Task: estimate the a calculation of effective masses (r2SCAN on HSE06's structure, without spin-orbit coupling) result for rhombohedral MgCd₂TeO₆ (R3, No. 146).
Answer: smallest principal effective mass of holes 3.98 m0, hole effective mass in the heaviest direction 6.64 m0, VB1–VB2 splitting at the VBM 0.33 eV, smallest vertical gap to the next band up among states near the conduction band edge 4.00 eV and smallest energy separation to the next band among states near the valence band maximum 0.00 eV

Q: What does r2SCAN+D4 give for orthorhombic LaBiS₂I₂ (Pmm2, No. 25)?
A: The smallest principal effective mass of holes is 0.35 m0, the hole effective mass in the heaviest direction is 3.06 m0, the VB1–VB2 splitting at the VBM is 0.56 eV and the mean in-plane effective mass of electrons me* is 0.20 m0.

Task: estimate the a calculation of effective masses (r2SCAN on HSE06's structure, without spin-orbit coupling) result for Ruddlesden-Popper Ba₂PbO₄ (I4/mmm, No. 139).
Answer: smallest principal effective mass of holes 1.88 m0, hole effective mass in the heaviest direction 2.15 m0, VB1–VB2 splitting at the VBM 0.05 eV, smallest vertical gap to the next band up among states near the conduction band edge 2.74 eV and smallest energy separation to the next band among states near the valence band maximum 0.00 eV

Task: estimate the a calculation of effective masses (r2SCAN on HSE06's structure, without spin-orbit coupling) result for K2NiF4-type Sr₂SnO₄ (I4/mmm, No. 139).
Answer: smallest principal effective mass of holes 0.95 m0, hole effective mass in the heaviest direction 2.52 m0, VB1–VB2 splitting at the VBM 0.42 eV, smallest r²SCAN direct gap between the first and second conduction bands near the band edge 1.71 eV and smallest energy separation to the next band among states near the valence band maximum 0.26 eV

Q: What does a calculation of effective masses (r2SCAN on HSE06's structure, without spin-orbit coupling) give for orthorhombic KGe₂N₃ (Cmc2₁, No. 36)?
A: The smallest principal effective mass of holes is 0.71 m0, the hole effective mass in the heaviest direction is 5.03 m0, the VB1–VB2 splitting at the VBM is 0.51 eV, the smallest vertical gap to the next band up among states near the conduction band edge is 1.71 eV and the smallest energy separation to the next band among states near the valence band maximum is 0.34 eV.

Task: estimate the a calculation of effective masses (r2SCAN on HSE06's structure, without spin-orbit coupling) result for tetragonal Zn₃SiAs₂Se₂ (P4̄m2, No. 115).
Answer: smallest principal effective mass of holes 0.46 m0, hole effective mass in the heaviest direction 0.91 m0, VB1–VB2 splitting at the VBM 0.00 eV, smallest vertical gap to the next band up among states near the conduction band edge 0.09 eV, smallest energy separation to the next band among states near the valence band maximum 0.00 eV and larger of mean me* and mean mh* at the r²SCAN level 0.55 m0

Q: What does a calculation of effective masses (r2SCAN on HSE06's structure, without spin-orbit coupling) give for monoclinic Hg₂AlPSe₂ (Cc, No. 9)?
A: The smallest principal effective mass of holes is 0.33 m0, the hole effective mass in the heaviest direction is 6.37 m0, the VB1–VB2 splitting at the VBM is 0.35 eV, the smallest vertical gap to the next band up among states near the conduction band edge is 0.97 eV, the smallest energy separation to the next band among states near the valence band maximum is 0.20 eV and the larger of mean me* and mean mh* at the r²SCAN level is 0.85 m0.

Task: estimate the a calculation of effective masses (r2SCAN on HSE06's structure, without spin-orbit coupling) result for trigonal Mg₂H₂Te (P3̄m1, No. 164).
Answer: smallest principal effective mass of holes 0.50 m0, hole effective mass in the heaviest direction 1.01 m0, VB1–VB2 splitting at the VBM 0.66 eV, smallest vertical gap to the next band up among states near the conduction band edge 1.53 eV and smallest energy separation to the next band among states near the valence band maximum 0.55 eV